DFT results

crystal	symmetry	functional	harmonic heat capacity at 298 K by a learned potential [J/(mol K)]
HfMoO₅	P-1	PET-MAD, harmonic, at constant volume, on a structure that the potential relaxed and DFT didn't	130.2
Ga₂O₂(SeO₃)	P-1	PET-MAD, harmonic, at constant volume, on a structure that the potential relaxed and DFT didn't	148.8